DFT results

crystal	symmetry	case	method	remark	result
HT-clinoenstatite magnesium metasilicate	-	P on the Si site (P_Si), at the defect's most favorable μ limit	r²SCAN with HSE06 band edges	-	formation energy (charge +1, Fermi level at VBM) -2.92 eV; formation energy (charge 0, Fermi level at VBM) 2.81 eV; formation energy (charge -1, Fermi level at VBM) 7.12 eV
Ba8Al10O5(BO3)12	P-1	O vacancy, site 2i at 0.32 0.29 0.09, in the growth that favours it most	r²SCAN with HSE06 band edges	-	formation energy (charge +2, Fermi level at VBM) -4.02 eV; formation energy (charge +1, Fermi level at VBM) -0.84 eV; formation energy (charge 0, Fermi level at VBM) 1.99 eV; formation energy (charge -1, Fermi level at VBM) 8.05 eV; formation energy (charge -2, Fermi level at VBM) 14.51 eV; formation energy (charge -3, Fermi level at VBM) 20.94 eV
SrTeSe2	Pm	Se vacancy, site 2c at -0.01 0.25 0.65, in the growth that favours it most	r²SCAN+rVV10 with HSE06 band edges	further charges may be stable	formation energy (charge +2, Fermi level at VBM) 1.05 eV; formation energy (charge 0, Fermi level at VBM) 1.14 eV; formation energy (charge -2, Fermi level at VBM) 2.41 eV
SnZrF6	P2/c, no. 13	Sn self-interstitial (Sn_i), at the defect's most favorable μ limit	r²SCAN+rVV10 with HSE06 band edges	-	formation energy (charge -2, Fermi level at VBM) 10.90 eV
ordered AlSb0.25As0.75	P-43m, no. 215	O on the Sb site (O_Sb), at the defect's most favorable μ limit	r²SCAN+rVV10 with HSE06 band edges	-	formation energy (charge +1, Fermi level at VBM) 1.82 eV; formation energy (charge 0, Fermi level at VBM) 2.97 eV; formation energy (charge -1, Fermi level at VBM) 4.16 eV
KTaP4O13	P212121, no. 19	N on the O site (N_O), 4a site, fractional coordinates 0.01, 0.27, 0.51, growth limit where the defect forms most readily	r²SCAN with HSE06 band edges	-	formation energy (charge 0, Fermi level at VBM) 2.26 eV; formation energy (charge -1, Fermi level at VBM) 4.43 eV
Ca2ZnN2	I4/mmm	C on N's site, in the growth that favours it most	r²SCAN with HSE06 band edges	-	formation energy (charge +1, Fermi level at VBM) 2.19 eV; formation energy (charge 0, Fermi level at VBM) 2.70 eV; formation energy (charge -1, Fermi level at VBM) 3.71 eV
Al3O3N	R-3m, no. 166	N self-interstitial (N_i), at the defect's most favorable μ limit	r²SCAN with HSE06 band edges	further charges may be stable	formation energy (charge -3, Fermi level at VBM) 16.48 eV
InCdAgS3	Cm, no. 8	H interstitial (H_i), at the defect's most favorable μ limit	r²SCAN+rVV10 with HSE06 band edges	-	formation energy (charge +1, Fermi level at VBM) 0.34 eV; formation energy (charge 0, Fermi level at VBM) 1.57 eV; formation energy (charge -1, Fermi level at VBM) 3.13 eV
Nb2CaO4	Pbcm, no. 57	O monovacancy (V_O), Wyckoff position 4d (0.49, 0.64, 0.25), growth conditions most favorable for the defect	r²SCAN with HSE06 band edges	-	formation energy (charge 0, Fermi level at VBM) 1.19 eV; formation energy (charge -1, Fermi level at VBM) 2.60 eV; formation energy (charge -2, Fermi level at VBM) 4.55 eV
dibarium trisilicate	P21, no. 4	As on the Si site (As_Si), 2a site, fractional coordinates 0.15, 0.02, 0.39, growth limit where the defect forms most readily	r²SCAN with HSE06 band edges	-	formation energy (charge +1, Fermi level at VBM) -1.97 eV; formation energy (charge 0, Fermi level at VBM) 2.08 eV; formation energy (charge -1, Fermi level at VBM) 5.21 eV
BeCdSe2	Pna21, no. 33	Cd self-interstitial (Cd_i), at the defect's most favorable μ limit	r²SCAN with HSE06 band edges	-	formation energy (charge +2, Fermi level at VBM) -0.38 eV; formation energy (charge +1, Fermi level at VBM) 1.46 eV; formation energy (charge 0, Fermi level at VBM) 3.62 eV; formation energy (charge -1, Fermi level at VBM) 6.40 eV; formation energy (charge -2, Fermi level at VBM) 9.25 eV
wolframite-type magnesium wolframate	P2/c, no. 13	Ce on the Mg site (Ce_Mg), at the defect's most favorable μ limit	r²SCAN with HSE06 band edges	further charges may be stable	formation energy (charge +2, Fermi level at VBM) -5.27 eV; formation energy (charge +1, Fermi level at VBM) -2.33 eV; formation energy (charge 0, Fermi level at VBM) 1.94 eV
Pb2B2O5	P1, no. 1	Pb monovacancy (V_Pb), 1a site, fractional coordinates 0.57, 0.95, 0.86, growth limit where the defect forms most readily	r²SCAN with HSE06 band edges	further charges may be stable	formation energy (charge -1, Fermi level at VBM) 3.53 eV; formation energy (charge -2, Fermi level at VBM) 4.94 eV
ErPrH2Cl4	P-6m2, no. 187	Pr antisite on the Er site (Pr_Er), Δμ from equilibrium with the host's decomposition products	r²SCAN+rVV10 with HSE06 band edges	Its formation energy is below zero at every Fermi level, so either the crystal takes up this defect in bulk, or a competing phase that would limit it isn't listed	formation energy (charge 0, Fermi level at VBM) -0.19 eV
CaAl2Si2-type Cd2BaAs2	-	Cd antisite on the As site (Cd_As), at the defect's most favorable μ limit	r²SCAN+rVV10 with HSE06 band edges	further charges may be stable	formation energy (charge +3, Fermi level at VBM) 1.38 eV; formation energy (charge +2, Fermi level at VBM) 1.40 eV; formation energy (charge +1, Fermi level at VBM) 1.65 eV; formation energy (charge 0, Fermi level at VBM) 2.14 eV
Mg3HgO4	Cmmm	N on O's site, site 4h at 0.22 0 0.5, in equilibrium with the phases into which the crystal would decompose	r²SCAN with HSE06 band edges	-	formation energy (charge -1, Fermi level at VBM) 6.20 eV
perovskite YGaO3	Pnma	Mg on Y's site, in the growth that favours it most	r²SCAN with HSE06 band edges	-	formation energy (charge +2, Fermi level at VBM) 1.28 eV; formation energy (charge 0, Fermi level at VBM) 2.37 eV; formation energy (charge -1, Fermi level at VBM) 3.42 eV
Cu2Ga2Se3S	C2	Ni on Cu's site, in the growth that favours it most	r²SCAN with HSE06 band edges	-	formation energy (charge +1, Fermi level at VBM) -0.22 eV; formation energy (charge 0, Fermi level at VBM) 0.47 eV; formation energy (charge -1, Fermi level at VBM) 1.97 eV
TaNdNaKO5	P4/nmm, no. 129	F on the O site (F_O), Wyckoff position 8j (0.02, 0.02, 0.67), chemical potential limit giving the lowest defect formation energy	r²SCAN with HSE06 band edges	further charges may be stable	formation energy (charge +1, Fermi level at VBM) -3.17 eV; formation energy (charge 0, Fermi level at VBM) 1.22 eV; formation energy (charge -1, Fermi level at VBM) 6.21 eV
Sb2Te2S	R-3m, no. 166	Sb self-interstitial (Sb_i), at the defect's most favorable μ limit	r²SCAN+rVV10 with HSE06 band edges	further charges may be stable	formation energy (charge +3, Fermi level at VBM) 0.77 eV; formation energy (charge +2, Fermi level at VBM) 1.22 eV; formation energy (charge +1, Fermi level at VBM) 1.67 eV; formation energy (charge 0, Fermi level at VBM) 2.13 eV
Bi2O6S	C2/c, no. 15	Zr on the Bi site (Zr_Bi), at the defect's most favorable μ limit	r²SCAN with HSE06 band edges	further charges may be stable	formation energy (charge +1, Fermi level at VBM) -1.55 eV; formation energy (charge -1, Fermi level at VBM) 5.38 eV
tungsten(IV) sulfide	P-6m2, no. 187	Ta on the W site (Ta_W), 1a site, fractional coordinates 0, 0, 0, growth limit where the defect forms most readily	r²SCAN+rVV10 with HSE06 band edges	further charges may be stable	formation energy (charge 0, Fermi level at VBM) 0.21 eV; formation energy (charge -1, Fermi level at VBM) 0.33 eV
xenotime-type scandium orthoarsenate	-	Mn on the Sc site (Mn_Sc), at the defect's most favorable μ limit	r²SCAN with HSE06 band edges	further charges may be stable	formation energy (charge -4, Fermi level at VBM) 20.19 eV
AgC3N2H6S	P-1	P on N's site, site 2i at 0.24 0.68 0.69, in equilibrium with the phases into which the crystal would decompose	r²SCAN+rVV10 with HSE06 band edges	further charges may be stable	formation energy (charge 0, Fermi level at VBM) 2.17 eV
half-Heusler yttrium platinum antimonide	-	C on the Sb site (C_Sb), at the defect's most favorable μ limit	r²SCAN with HSE06 band edges	-	formation energy (charge 0, Fermi level at VBM) 4.93 eV; formation energy (charge -1, Fermi level at VBM) 4.95 eV
ordered Mg0.25Zn0.75S	P-43m, no. 215	Al on the Zn site (Al_Zn), at the defect's most favorable μ limit	r²SCAN with HSE06 band edges	-	formation energy (charge +1, Fermi level at VBM) -2.21 eV; formation energy (charge 0, Fermi level at VBM) 1.31 eV; formation energy (charge -1, Fermi level at VBM) 5.08 eV
SnAu2K2S4	P-1, no. 2	K monovacancy (V_K), Wyckoff position 2i (0.03, 0.26, 0.08), at the chemical potential limit that most favours the defect	r²SCAN+rVV10 with HSE06 band edges	further charges may be stable	formation energy (charge 0, Fermi level at VBM) 1.30 eV; formation energy (charge -1, Fermi level at VBM) 1.88 eV
CaFe2O4-type Co2CaO4	-	La on the Ca site (La_Ca), at the defect's most favorable μ limit	r²SCAN with HSE06 band edges	further charges may be stable	formation energy (charge +1, Fermi level at VBM) -0.44 eV; formation energy (charge 0, Fermi level at VBM) 2.07 eV
Ga4GeSb2Te	I-42m, no. 121	N on the Te site (N_Te), at the defect's most favorable μ limit	r²SCAN+rVV10 with HSE06 band edges	-	formation energy (charge 0, Fermi level at VBM) 2.76 eV; formation energy (charge -1, Fermi level at VBM) 2.77 eV
Al5As3S3	Pmm2, no. 25	O on the As site (O_As), 1c site at fractional coordinates (0.5, 0, 0.26), growth optimized for forming this defect	r²SCAN with HSE06 band edges	further charges may be stable	formation energy (charge +1, Fermi level at VBM) 1.12 eV; formation energy (charge 0, Fermi level at VBM) 2.53 eV; formation energy (charge -1, Fermi level at VBM) 3.93 eV
InTaP2O12S	Cc, no. 9	Mg on the In site (Mg_In), at the defect's most favorable μ limit	r²SCAN with HSE06 band edges	further charges may be stable	formation energy (charge -1, Fermi level at VBM) 2.95 eV